DFT results

crystal; space group; functional; strongest infrared line [cm-1]; strongest infrared line's intensity [km/mol]; total infrared intensity [km/mol]; highest polar longitudinal frequency [cm-1]
monoclinic BeLiN; P2_1/c, monoclinic; r2SCAN meta-GGA; 921; 932; 2540; 1148
Na2MgSiO4; Pc; r2SCAN meta-GGA; 903; 684; 3688; 996
trigonal Y2O2Se (yttrium oxyselenide); P-3m1, trigonal; r2SCAN meta-GGA; 353; 2147; 3805; 571
orthorhombic MnBaO2Se; Cmcm, orthorhombic; r2SCAN and HSE06; 446; 2241; 3329; 669
monoclinic CoCa2F6; P2_1/c, monoclinic; r2SCAN+U and HSE06; 356; 392; 2237; 513
rhombohedral BaMg3C4O12; R32, rhombohedral; r2SCAN meta-GGA; 1407; 5852; 14493; 1631
monoclinic PdAgF6; Cc, monoclinic; r2SCAN and HSE06; 554; 463; 2200; 644
In(TeO3)Br; P21/c; r2SCAN+rVV10 and r2SCAN; 655; 734; 3940; 796